DFT results

[r2SCAN] MgZn₂S₃ (magnesium zinc sulfide) (space group #9): modulus of rigidity = 29 GPa, elastic modulus (E) = 77 GPa